Computed values

Calculations on PdY$_{2}$La in P4/mmm with r2SCAN yield an Im ε$_{inter}$ at ħω = 3 eV of 8.1 and an Im ε$_{inter}$ at ħω = 5 eV of 6.4.